Simulation summary

We ran DFT-r2SCAN on Nb5Pt (C2/m) and found that its mean first-shell distance at the Nb site is 2.998 Å.